Computed values

[r2SCAN] barium ruthenium oxide Ba3Ru2O10 (P-1): unit cell volume (Z = 1) = 229.2 Å³
[r2SCAN] cerussite (PbCO3) (Pnma): unit cell volume = 270.4 Å³, number of formula units Z = 4, volume per atom = 13.52 Å³
[r2SCAN] MnSe3Sn4Te2 (Cm): unit cell volume = 565.2 Å³, number of formula units Z = 2, volume per atom = 28.26 Å³
[PBEsol] silver aluminum telluride (P3m1): unit cell volume (Z = 1) = 121.3 Å³
[r2SCAN+D3(BJ)] rock salt cadmium oxide: unit cell volume = 103.0 Å³, number of formula units Z = 4
[PBEsol] lead zirconium titanium oxide Pb3ZrTi2O9 (Pm): unit cell volume = 197.6 Å³, number of atoms in the cell = 15
[MACE-MPA-0 (machine-learned potential)] Cu3Bi2PS6 (P-3m1): unit cell volume (Z = 1) = 223.0 Å³
[PBEsol] Mn3SSnTe3 (P3m1): unit cell volume (Z = 1) = 242.7 Å³, volume per atom = 30.34 Å³